First-principles data

At the r2SCAN+rVV10 level, Au2SnTeS2 [Imm2] shows a unit cell volume (Z = 2) of 315.1 Å³.
According to MACE-MPA-0 (machine-learned potential), V4C2SnPb [P-6m2] has a unit cell volume (8 atoms) of 112.4 Å³.
According to HSE06, FrKBrCl [P2/m] has a unit cell volume of 332.9 Å³ and a number of atoms in the cell of 8.
According to MACE-MPA-0+D3(BJ) (machine-learned potential), orthorhombic SiSe2 has a cell volume (Z = 4) of 342.6 Å³.